{"compound": "c-indium oxide", "system": "In monovacancy", "method": "DFT-HSE06", "remark": "the host may rearrange around v_In(+1)", "(+/0) level relative to the valence band maximum [eV]": 0.83, "(+/0) level's depth below the conduction band minimum [eV]": 1.78}
{"compound": "Nb2Rh5Pt5", "space_group": "C2/m", "method": "DFT-r2SCAN", "worst-axis ρ0λ [×10⁻¹⁶ Ω m²]": 17.3}
{"compound": "monoclinic Al₄GeO₈", "space_group": "C2/m, no. 12", "system": "electron carriers", "method": "r2SCAN + spin-orbit coupling", "Seebeck coefficient at 900 K and a carrier concentration of 1e+18 cm⁻³ [uV/K]": -531, "Seebeck coefficient at 900 K and a carrier concentration of 1e+19 cm⁻³ [uV/K]": -335, "Seebeck coefficient at 900 K and a carrier concentration of 1e+20 cm⁻³ [uV/K]": -154}
{"compound": "orthorhombic Ca₂MgCdO₄", "space_group": "Cmmm, no. 65", "method": "SG4", "mean atomic volume [Å³ per atom]": 12.4}
{"compound": "rhombohedral Ba₂CaSi₂O₆", "space_group": "R-3m, no. 166", "method": "DFT-r2SCAN", "mean atomic volume [Å³ per atom]": 16.5}
{"compound": "Sn3GeSi2", "space_group": "Imm2", "method": "DFT-r2SCAN", "mean atomic volume [Å³ per atom]": 27.7}
{"compound": "MnNi2Zn2", "space_group": "C2/m", "method": "DFT-r2SCAN", "μ_Mn [Bohr magnetons]": 3.62, "μ_Ni [Bohr magnetons]": 0.36, "μ_Zn [Bohr magnetons]": -0.03}
{"compound": "monoclinic IrO(PO₄)", "space_group": "C2/c, no. 15", "method": "DFT-r2SCAN", "ρ_calc [g cm⁻³]": 6.01}